r²SCAN+rVV10 run on YPu3Te4 (space group Cmmm) finished: energy above hull (E_hull) = 0.0 meV/atom, cohesive energy (E_coh) = 4.67 eV per atom, DOS(E_F) = 0.84 per eV per atom, Sommerfeld parameter γ from the bare DOS at E_F = 15.76 mJ/(mol K²), calculated density = 9.01 g/cm3, ΔH_f (incl. SOC) = -1.412 eV per atom
r²SCAN run on Nb4GaSb2 (space group I4/mcm) finished: energy above hull (E_hull) = 0.0 meV/atom, cohesive energy (E_coh) = 5.21 eV per atom, DOS(E_F) = 0.33 per eV per atom, Sommerfeld parameter γ from the bare DOS at E_F = 5.46 mJ/(mol K²), calculated density = 8.31 g/cm3, ΔH_f (incl. SOC) = -0.403 eV per atom